Q: What does r²SCAN give for Zn2VN3 in Cmc21?
A: The aa component of the lattice thermal conductivity tensor at room temperature (BTE with r2SCAN force constants) is 27.15 W m-1 K-1, the lattice thermal cond. κ_latt ∥ b (T = 300 K, r2SCAN, Boltzmann eq.) is 26.92 W m-1 K-1, the lattice thermal conductivity κ_L in the c direction at room temperature from the phonon BTE with the r2SCAN functional is 28.62 W m-1 K-1, the phonon mean free path at 50% cumulative lattice thermal conductivity at room temperature (BTE, r2SCAN) is 287.0 nm, the direction-averaged phonon thermal conductivity of the isotopically pure crystal at room temperature from the Boltzmann transport equation with r2SCAN is 28.55 W m-1 K-1 and the four-phonon scattering rate of heat-carrying phonons normalized to their total rate at room temperature (Boltzmann equation, r2SCAN functional) is 6.3 %.

Q: What does r2SCAN+rVV10 give for CuGaSnS₄ in I-4?
A: The aa component of the lattice thermal conductivity tensor at room temperature (BTE with r2SCAN force constants) is 8.94 W m-1 K-1, the lattice thermal cond. κ_latt ∥ b (T = 300 K, r2SCAN, Boltzmann eq.) is 8.94 W m-1 K-1, the lattice thermal conductivity κ_L in the c direction at room temperature from the phonon BTE with the r2SCAN functional is 11.93 W m-1 K-1, the phonon mean free path at 50% cumulative lattice thermal conductivity at room temperature (BTE, r2SCAN) is 133.7 nm, the direction-averaged phonon thermal conductivity of the isotopically pure crystal at room temperature from the Boltzmann transport equation with r2SCAN is 10.21 W m-1 K-1 and the four-phonon scattering rate of heat-carrying phonons normalized to their total rate at room temperature (Boltzmann equation, r2SCAN functional) is 15.8 %.

Task: estimate the r²SCAN result for LaHS in P6₃/mmc.
Answer: aa component of the lattice thermal conductivity tensor at room temperature (BTE with r2SCAN force constants) 13.04 W m-1 K-1, lattice thermal cond. κ_latt ∥ b (T = 300 K, r2SCAN, Boltzmann eq.) 13.04 W m-1 K-1, lattice thermal conductivity κ_L in the c direction at room temperature from the phonon BTE with the r2SCAN functional 10.01 W m-1 K-1, phonon mean free path at 50% cumulative lattice thermal conductivity at room temperature (BTE, r2SCAN) 36.8 nm, direction-averaged phonon thermal conductivity of the isotopically pure crystal at room temperature from the Boltzmann transport equation with r2SCAN 12.61 W m-1 K-1 and four-phonon scattering rate of heat-carrying phonons normalized to their total rate at room temperature (Boltzmann equation, r2SCAN functional) 5.1 %

Task: estimate the r2SCAN+rVV10 result for Bi₂ScS₄Br in C2/m.
Answer: aa component of the lattice thermal conductivity tensor at room temperature (BTE with r2SCAN force constants) 1.43 W m-1 K-1, lattice thermal cond. κ_latt ∥ b (T = 300 K, r2SCAN, Boltzmann eq.) 3.22 W m-1 K-1, lattice thermal conductivity κ_L in the c direction at room temperature from the phonon BTE with the r2SCAN functional 0.78 W m-1 K-1, phonon mean free path at 50% cumulative lattice thermal conductivity at room temperature (BTE, r2SCAN) 8.1 nm, direction-averaged phonon thermal conductivity of the isotopically pure crystal at room temperature from the Boltzmann transport equation with r2SCAN 1.88 W m-1 K-1 and four-phonon scattering rate of heat-carrying phonons normalized to their total rate at room temperature (Boltzmann equation, r2SCAN functional) 12.7 %

Task: estimate the r²SCAN result for BaTm2O4 in Cmcm.
Answer: aa component of the lattice thermal conductivity tensor at room temperature (BTE with r2SCAN force constants) 10.32 W m-1 K-1, lattice thermal cond. κ_latt ∥ b (T = 300 K, r2SCAN, Boltzmann eq.) 6.44 W m-1 K-1, lattice thermal conductivity κ_L in the c direction at room temperature from the phonon BTE with the r2SCAN functional 6.18 W m-1 K-1, phonon mean free path at 50% cumulative lattice thermal conductivity at room temperature (BTE, r2SCAN) 27.9 nm, direction-averaged phonon thermal conductivity of the isotopically pure crystal at room temperature from the Boltzmann transport equation with r2SCAN 7.66 W m-1 K-1 and four-phonon scattering rate of heat-carrying phonons normalized to their total rate at room temperature (Boltzmann equation, r2SCAN functional) 6.5 %